DFT results

Q: What does r2SCAN+DMFT at 600 K with no U on the anions, paramagnetic, at long wavelengths give for sarcopside-type Ni3P2O8?
A: The n(ω→0) from DMFT is 1.72.